When ZrHfRu2 (P4/mmm, #123) is calculated with DFT (PBEsol), the volume is 17 Å³/atom.
We ran DFT (PBEsol) on ScInN2 (Pmmn, #59) (under 4 GPa) and found that its volume is 12 Å³/atom.
When ZrRhIrGa (I-4m2, #119) is calculated with r2SCAN meta-GGA, the volume is 16 Å³/atom.
When CrHfF6 (I4/mmm, #139) (non-spin-polarized) is calculated with DFT (PBEsol), the volume is 15 Å³/atom.
We ran r2SCAN meta-GGA on Zr5B4 (P-6m2) and found that its volume is 15 Å³/atom.
We ran r2SCAN meta-GGA on TaCoB2 (Pnma, #62) and found that its volume is 9 Å³/atom.
When Sc5SbTe5 (C2/m, #12) is calculated with r2SCAN+rVV10, the volume is 27 Å³/atom.
When C12H13NO5 (P-1, #2) is calculated with r2SCAN+rVV10, the volume is 9 Å³/atom.
We ran r2SCAN meta-GGA on Sr2NiPd2 (Immm, #71) and found that its volume is 22 Å³/atom.
When MgTaPt2 (P4/mmm) is calculated with PET-OMAD-S (machine-learned potential), the volume is 16 Å³/atom.
We ran HSE06 hybrid DFT on Tl2PbI4 (C2/m) and found that its volume is 45 Å³/atom.
We ran r2SCAN meta-GGA on a substitutionally disordered alloy of Mo3S2Se2 (R-3, #148) and found that its volume is 21 Å³/atom.
We ran r2SCAN+rVV10 on BaBi2O4 (C2/m, #12) and found that its volume is 19 Å³/atom.
When BaRh2SnGe (I4mm, #107) is calculated with r2SCAN meta-GGA, the volume is 23 Å³/atom.
When MoTiSiGe3 (C2, #5) is calculated with DFT (PBEsol), the volume is 15 Å³/atom.
When ZrRuCoGa (F-43m, #216) is calculated with HSE06 hybrid DFT, the volume is 14 Å³/atom.